{"compound": "AgCuZn2Au2Si2Te8", "space_group": "P1", "method": "Boltzmann equation in r2SCAN", "mean relative spectral width of the phonon modes at 300 K from Boltzmann transport theory at the r²SCAN level [%]": 9.78}
{"compound": "Ag3SbTe3", "space_group": "R-3", "method": "Boltzmann equation in r2SCAN+rVV10", "mean relative spectral width of the phonon modes at 300 K from Boltzmann transport theory at the r²SCAN level [%]": 15.00}
{"compound": "K2CsAs", "space_group": "Fm-3m", "system": "temperature: 300", "method": "Boltzmann equation in r2SCAN+rVV10", "mean relative spectral width of the phonon modes at 300 K from Boltzmann transport theory at the r²SCAN level [%]": 13.33}
{"compound": "Gd2Si2O7", "space_group": "C2/m", "system": "temperature: 300", "method": "Boltzmann equation in r2SCAN", "mean relative spectral width of the phonon modes at 300 K from Boltzmann transport theory at the r²SCAN level [%]": 2.08, "coherence fraction κC/(κP + κC) at 300 K from r2SCAN BTE calculations [%]": 4.30}